First-principles data

Compound & Space group & Method & Energy above the convex hull [meV per atom] & E$_{coh}$ [eV per atom] & Fermi-level density of states [per eV per atom] & Unrenormalized Sommerfeld coefficient γ$_0$ [mJ/(mol K²)] & ρ [g/cm3] \\
\hline
BaPd$_6$Ag$_6$ & Immm & r2SCAN & 18 & 3.57 & 0.35 & 10.7 & 10 \\